Crystal; Space group; Functional; Result; lab value
Ag2NiO2; P-3m1; DFT (PBEsol); "density 8.33 g cm⁻³; DOS(EF) 0.57 per eV per atom"; -
HgMo6Se6S2; No. 148; DFT (r2SCAN); "density 6.94 g cm⁻³; cohesive energy of the solid 4.29 eV atom⁻¹; DOS(EF) 0.328 per eV per atom"; -
ScPd2Sb; No. 225; r2SCAN+rVV10; "density 9.01 g cm⁻³; cohesive energy of the solid 4.84 eV atom⁻¹; DOS(EF) 0.322 per eV per atom"; -
PtBi2; P31m; r2SCAN+rVV10; "density 13.05 g cm⁻³; decomposition energy ΔEd (compound minus competing phases) 51 meV/atom; cohesive energy of the solid 3.96 eV atom⁻¹; DOS(EF) 0.303 per eV per atom"; PtBi2 (pyrite, Pa-3): density 13.526 g/cm³ (298 K)
Ti8V2C3N3; No. 156; DFT (PBE); "density 5.070 g cm⁻³; mean distance to the closest neighbouring atom 2.202 angstrom; a 2.989 angstrom; unit-cell parameter c 23.82 angstrom; avg. distance from V to its 12 NNs 2.913 angstrom"; -
Be3BN3; No. 194; DFT (PBE); "density 2.44 g cm⁻³; decomposition energy ΔEd (compound minus competing phases) 187 meV/atom; cohesive energy of the solid 5.68 eV atom⁻¹"; -
Hg2P2Se6; No. 15; r2SCAN+D4; "density 6.03 g cm⁻³; decomposition energy ΔEd (compound minus competing phases) -31 meV/atom"; density 6.05 g/cm³ (monoclinic, directly measured, not X-ray)
Lu6MoSb2; P-62m; DFT (r2SCAN); "density 9.91 g cm⁻³; decomposition energy ΔEd (compound minus competing phases) -44 meV/atom; cohesive energy of the solid 4.67 eV atom⁻¹; DOS(EF) 0.25 per eV per atom"; -
ZrNi2Si2; No. 139; DFT (r2SCAN); "density 6.48 g cm⁻³; cohesive energy of the solid 5.71 eV atom⁻¹; DOS(EF) 0.511 per eV per atom"; -
CsRbS; Pnma; r2SCAN+rVV10; "density 3.82 g cm⁻³; decomposition energy ΔEd (compound minus competing phases) -22 meV/atom; cohesive energy of the solid 2.84 eV atom⁻¹"; -
CdHfO3; R32; DFT (PBE); "density 8.30 g cm⁻³; decomposition energy ΔEd (compound minus competing phases) 45 meV/atom; cohesive energy of the solid 5.74 eV atom⁻¹"; -
RbCdCl3; No. 127; DFT (r2SCAN); "density 3.62 g cm⁻³; decomposition energy ΔEd (compound minus competing phases) 11 meV/atom; cohesive energy of the solid 2.90 eV atom⁻¹"; -
CoPd2Se4; C2/m; DFT (r2SCAN); "density 7.61 g cm⁻³; decomposition energy ΔEd (compound minus competing phases) 95 meV/atom; cohesive energy of the solid 3.56 eV atom⁻¹; DOS(EF) 0.43 per eV per atom"; -
LiAgCu2O4; No. 12; r2SCAN+rVV10; "density 6.13 g cm⁻³; cohesive energy of the solid 3.95 eV atom⁻¹"; -
Cs3LaI6; No. 84; r2SCAN+rVV10; "density 4.49 g cm⁻³; decomposition energy ΔEd (compound minus competing phases) -17 meV/atom; cohesive energy of the solid 3.34 eV atom⁻¹"; -
CaAl2Se4; No. 66; DFT (r2SCAN); "density 3.83 g cm⁻³; cohesive energy of the solid 4.17 eV atom⁻¹"; -